{"compound": "orthorhombic Ga2Ca5As6", "space_group": "Pbam", "system": "Te at the As position, 4h position, fractional coordinates 0.16, 0.1, 0.5, optimal growth conditions for forming this defect", "method": "r²SCAN with HSE06 band edges", "E_f(q = +1, EF = E_VBM) [eV]": 0.68, "E_f(q = 0, EF = E_VBM) [eV]": 1.20, "E_f(q = -1, EF = E_VBM) [eV]": 1.77}
{"compound": "orthorhombic NiZrSi3", "space_group": "Cmmm", "method": "r²SCAN", "minimum Ni–Si interatomic distance [angstrom]": 2.17, "minimum Zr–Si interatomic distance [angstrom]": 2.88}